DFT results

monoclinic HfO2 in P21/c, La on Hf's site next to W on Hf's site
functional: HSE06 hybrid DFT
remark: some electrons of La_Hf–W_Hf(-4) may be the host's own; some electrons of W_Hf(-3) may be the host's own
binding energy (positive if they attract) (Fermi level at the conduction band's bottom): 0.02 eV